Computed values

formula	symmetry	case	functional	remark	result
β-Ga$_2$O$_3$	C2/m	Cl$_{O}$–S$_{O}$ complex	HSE06	Cl_O–S_O(+5) may not be converged	total magnetisation (charge state +5) 0 μB
alpha-quartz SiO$_2$	P3$_2$21	Ga$_{Si}$–Ge$_{Si}$ complex	HSE06	-	total magnetisation (charge state 0) 1 μB
beta-Si$_3$N$_4$	P6$_3$/m	C$_{Si}$–Hf$_{Si}$ complex	HSE06	some electrons of C_Si–Hf_Si(-4) may be the host's own; C_Si–Hf_Si(-4) may not be converged	total magnetisation (charge state -4) 0 μB
InGaZnO4	P2/m	Zn vacancy, an ordered alloy	HSE06	-	total magnetisation (charge state -2) 0 μB
C	Fd-3m	S on C's site next to interstitial C	HSE06	the host may rearrange around S_C–C_i(0)	total magnetisation (charge state 0) 0 μB
ZB GaAs	-	As$_{Ga}$–Te$_{As}$ complex	HSE06	-	total magnetisation (charge state +1) 0 μB; total magnetisation (charge state 0) 1 μB
HfO$_2$	Pca2$_1$	Si$_{Hf}$–Sr$_{Hf}$ complex	HSE06	the host may rearrange around Si_Hf–Sr_Hf(0)	total magnetisation (charge state 0) 0 μB
ZrSiO4	I41/amd	Si vacancy	HSE06	v_Si can rearrange into a lower defect	total magnetisation (charge state -4) 0 μB